Simulation summary

MgThN2 in P3m1 by r2SCAN meta-GGA → total spin moment per formula unit 0.00 μB